First-principles data

According to HISS+SOC, LiPd₂Sn (space group Fm3̄m) has a unit cell volume of 247.3 Å³ and a number of atoms in the cell of 16.